Mo4Ru5Al (space group P4/mmm, No. 123) by PET-OMat-S (machine-learned potential) → unit cell volume (10 atoms) 145.6 Å³
SrRh2Al8 (space group Pbam, No. 55) by r²SCAN → unit cell volume (Z = 4) 774.0 Å³